crystal & space group & method & result \\
\hline
monoclinic KFeSeS & C2, #5 & DFT-r2SCAN & unit cell volume (Z = 4) 426.6 Å³ \\
cubic ThIrAs & P2$_{1}$3, #198 & DFT-r2SCAN & cell volume V (Z = 4) 279.0 Å³ \\